Simulation summary

FeIr$_{2}$Rh$_{2}$ (space group Cm, No. 8) / r²SCAN (remark: not the ground state) / total magnetic moment per formula unit: 3.83 μB
PtCo3SnS2 (space group R-3m) / DFT-LDA (remark: another spin order may be lower) / magnetic moment per formula unit: 2.36 μB
GdNi (space group Cmcm, No. 63) / GGA-PBE (remark: other calculations of this phase find no net moment) / magnetic moment per formula unit: 7.23 μB
Cs2NaAl3F12 (space group R-3m) / r²SCAN / magnetic moment: 0.00 μB per formula unit
Co$_{3}$Ge$_{2}$Mn$_{3}$P (space group P$\bar{6}$2m, No. 189) / r²SCAN / magnetic moment: 11.86 μB/formula unit
O3-lithium chromium oxide / r2SCAN+rVV10 / total spin moment per formula unit: 0.00 μB
CoFeMnNi (space group Pmm2, No. 25) / DFT-LDA (remark: another spin order may be lower) / magnetic moment: 3.79 μB per formula unit
MoO$_{7}$ScV (space group P$\bar{1}$, No. 2) / r2SCAN+U / total spin moment per formula unit: 0.00 μB
Sc$_{5}$SiTe$_{4}$ (space group I4/m, No. 87) / r2SCAN+rVV10 (remark: the magnetic order is undecided) / magnetic moment: 0.71 μB per formula unit
CoPt$_{4}$ (space group I4/mmm, No. 139) / mTASK / M$_{tot}$ per f.u.: 3.58 μB
CoGaMn$_{2}$ (space group P4$_{2}$/mnm, No. 136) / r²SCAN / net moment per formula unit: 0.00 μB
Cu$_{8}$MoS$_{8}$Se$_{4}$Sn$_{3}$ (space group Cm, No. 8) / r²SCAN (remark: the magnetic order is undecided) / net moment: 1.97 μB/formula unit
BiBrCdO$_{2}$ (space group P2$_{1}$/m, No. 11) / vdW-DF3-opt2 / magnetic moment: 0.00 μB/formula unit
Co$_{2}$O$_{7}$Tc$_{2}$ (space group I4$_{1}$/amd, No. 141) / PBE+U / magnetic moment per formula unit: 0.29 μB
uranium dodecaboride (space group Fm$\bar{3}$m, No. 225) / r²SCAN / magnetic moment per formula unit: 0.00 μB
MnNbRu$_{2}$ (space group C2/m, No. 12) / r²SCAN (remark: another spin order may be lower) / magnetic moment per formula unit: 3.98 μB
Sc$_{3}$Se$_{4}$ (space group Pm$\bar{3}$m, No. 221) / r2SCAN+rVV10 / magnetic moment: 0.00 μB/formula unit
Sc$_{5}$Si$_{3}$ (space group P6$_{3}$/mcm, No. 193) / r²SCAN / total magnetic moment per formula unit: 0.00 μB
Cu$_{2}$Gd$_{2}$O$_{5}$ (space group Pbam, No. 55) / r²SCAN / total magnetic moment: 0.00 μB per formula unit
BiCuS$_{2}$ (space group Pnma, No. 62) / HSE06+D3 / magnetic moment per formula unit: 0.00 μB
GaNbZn$_{2}$ (space group P4/mmm, No. 123) / r²SCAN / magnetic moment: 0.00 μB/formula unit
ClGdO$_{3}$Se (space group Pnma, No. 62) / PBEsol+SOC (remark: other calculations of this phase find no net moment) / net moment: 6.95 μB/formula unit
scheelite-type CaF$_{4}$Zn / HSEsol / net magnetic moment: 0.00 μB/formula unit
CrMnTe$_{3}$Zn (space group P3m1, No. 156) / r2SCAN+rVV10 (remark: the magnetic order is undecided) / magnetic moment per formula unit: 3.82 μB